Calculated properties

We ran r2SCAN on Cd2OSe (#62) and found that its average Cd Bader charge is 1.04 e, its average O Bader charge is -1.20 e and its average Se Bader charge is -0.88 e.
When zinc blende CdTe (#216) (strained +2.25% in shear between [001] and [110]) is calculated with SCAN, the elastic strain energy is 0.940 meV/atom and the τ_shear is 0.451 GPa.
When Ag2FeGeSe4 (#31) (for T = 300 K) is calculated with r2SCAN, the median free path of the heat carriers is 45 nm, the median group speed of heat-conducting phonon modes is 1.5 km/s and the κ-weighted median phonon relaxation time is 25 ps.
When V_Te in BiSb3Te6 (#166) (Wyckoff site 18h, x = 0.16, y = 0.84, z = 0.12) is calculated with r2SCAN+rVV10 with HSE06 band edges (remark: further charges may be stable), the (2+/2-) charge transition level above the VBM is 0.15 eV and the (2+/2-) charge transition level below the CBM is 0.37 eV.
We ran r2SCAN+rVV10 with HSE06 band edges on V_Al in CuCdAlTe3 (#8) and found that its (2-/3-) charge transition level above the VBM is 1.02 eV and its (2-/3-) charge transition level below the CBM is 0.49 eV.
When wolframite-type MnMoO4 (#13) is calculated with r2SCAN + SOC, the MCA constant is 0.016 MJ/m³ and the MAE is 0.0067 meV per magnetic atom.
We ran r2SCAN with HSE06 band edges on S_F in sellaite (MgF2) (remark: further charges may be stable) and found that its (+/0) charge transition level above the VBM is 2.83 eV, its (+/0) charge transition level below the CBM is 6.64 eV, its (0/-) charge transition level above the VBM is 5.70 eV and its (0/-) charge transition level below the CBM is 3.77 eV.
When Mg6Zn5 (#12) is calculated with r2SCAN, the real permittivity ε′ at 633 nm is -28 and the dielectric loss factor ε″ at 633 nm wavelength is 20.